Computed values

Zr8Ru3Zn [P422] was studied in r2SCAN, where its first-step H2 uptake by mass equals 0.37 %.